First-principles data

Calculations on hexagonal lanthanum tribromide with CHGNet 0.3.0 (machine-learned potential) yield a unit cell volume (Z = 2) of 259.1 Å³.